formula  symmetry  case  method  remark  result
Pt4Ag  R-3m  -  DFT (r2SCAN)  -  density 18.94 g/cm³; energy above competing phases 24 meV/atom; cohesive energy 5.13 eV/atom; states at Fermi level 1.24 per eV per atom
Bi6TiF22  P-1  -  DFT (r2SCAN)  -  calculated band gap 3.95 eV
BaPt(SO4)2  C2/m  electron carriers  r2SCAN+SOC  -  Seebeck coefficient at 300 K (doping 1e+18 per cm³) -733 μV/K; Seebeck coefficient at 300 K (doping 1e+19 per cm³) -534 μV/K; Seebeck coefficient at 300 K (doping 1e+20 per cm³) -335 μV/K; Seebeck coefficient at 300 K (doping 1e+21 per cm³) -125 μV/K
Rb2SrInSb2  Ibam  -  r2SCAN+rVV10  -  daylight through a 10 nm film 51 %; width of hyperbolic range 0.44 eV; mean interband ε2 from 800 to 2500 nm 3.3
NaBaTbWO6  F-43m  -  r2SCAN shifted to the HSE06 gap  -  onset of direct absorption at 10 per μm 4.52 eV; direct absorption at 589 nm 0.00 per μm; efficiency of an ideal solar cell 0.5 μm thick by direct absorption 0.0 %
Bi3GaS3Te3  Pm  in the Bi3SbS3Te3 lattice  r2SCAN+rVV10  -  mean distance to the nearest neighbour 2.682 Å; mean distance from the Ga site to its 6 nearest neighbours 2.916 Å
LaHPo  P-6m2  Po_i defect  hybrid DFT (HSE06)  further charges may be stable  transition level above valence band (+4/+2) 0.17 eV; transition level below conduction band (+4/+2) 2.06 eV; transition level above valence band (+2/+1) 0.92 eV; transition level below conduction band (+2/+1) 1.31 eV; transition level above valence band (+1/0) 1.11 eV; transition level below conduction band (+1/0) 1.12 eV
Eu2InSbO7  Imma  -  DFT (r2SCAN)  -  sizes of spin moments (with spin-orbit coupling, Eu) 5.95 μB; net spin moment (with spin-orbit coupling) 11.95 μB per formula unit
AlP0.25Sb0.75/InP0.9375Sb0.0625 heterojunction, coherently strained to (110)-oriented InP  -  -  HSE06+SOC  -  electron barrier from the first layer into the second -0.430 eV; hole barrier from the first layer into the second 0.444 eV; calculated first layer's gap 1.117 eV; calculated second layer's gap 1.131 eV
Hf4NiCuP2  Pm  -  DFT (r2SCAN)  -  shear modulus 103 GPa; Young's modulus 257 GPa; Poisson ratio 0.25; density 11.5 g/cm³; hydrostatic bulk modulus 170 GPa; universal anisotropy index 0.23
C3H5AgOS2  P21/c  -  r2SCAN+rVV10  -  mean Bader basin volume (Ag) 20.3 Å³; mean Bader basin volume (H) 6.2 Å³; mean Bader basin volume (C) 8.6 Å³; mean Bader basin volume (O) 12.8 Å³; mean Bader basin volume (S) 24.5 Å³
glassy In0.81Zn0.12Al0.07O1.44  -  -  r2SCAN+rVV10  a learned potential made the glass  mean Born charge (Al) 2.83 e; mean Born charge (In) 3.23 e; mean Born charge (O) -2.13 e; mean Born charge (Zn) 2.17 e
NbS2  P1  -  r2SCAN+rVV10  -  largest spin moment within a sphere 0.41 μB
Hf3PtN  Cmcm  -  DFT (r2SCAN)  -  states at the Fermi level per eV per atom of its element (Hf 5d) 0.53; states at the Fermi level per eV per atom of its element (Pt 5d) 0.23; states at the Fermi level per eV per atom of its element (N 2p) 0.055
BaAl2Te4  P4/nbm  F_Te defect  r2SCAN+rVV10 with HSE06 band edges  -  transition level above valence band (+1/0) 1.80 eV; transition level below conduction band (+1/0) 0.45 eV; transition level above valence band (0/-1) 2.12 eV; transition level below conduction band (0/-1) 0.14 eV
Gd3InO6  Cmc21  -  DFT (r2SCAN)  -  rms displacement at 298 K (Gd, a) 0.067 Å; rms displacement at 298 K (Gd, b) 0.069 Å; rms displacement at 298 K (Gd, c) 0.065 Å; rms displacement at 298 K (In, a) 0.092 Å; rms displacement at 298 K (In, b) 0.083 Å; rms displacement at 298 K (In, c) 0.062 Å